Computed values

1. Zr$_3$O (space group No. 167): GGA-PBE unit cell volume (hexagonal axes) 433.4 Å³, number of atoms in the cell 24, volume per atom 18.06 Å³